Simulation summary

## scheelite-type CaWO4 (001) with a tetragonal Ta2Se (001) overlayer
r2SCAN+rVV10 with HSE06 band edges results
remark: this method failed a lab check: a barrier's change between two metals on one substrate
Schottky barrier Φ_n: 0.79 eV
Schottky barrier Φ_p: 4.79 eV

## Ag2BGaO4 (I-4)
r2SCAN + SOC results
remark: The undoped crystal's own electrons and holes change the coefficient by 10 μV/K or more up to 10¹⁸ per cm³ at 600 K and up to 10¹⁹ at 900 K, and the second set's often at heavier doping and lower temperature too. Those values, of which some even have their sign reversed, hang on the gap, and on giving electrons and holes the same relaxation time. r2SCAN usually makes a gap too narrow. HSE06 gives these bands a gap of 2.03 eV
Seebeck coefficient at zero doping and T = 600 K: -610 uV/K
Seebeck coefficient at zero doping and T = 900 K: -413 uV/K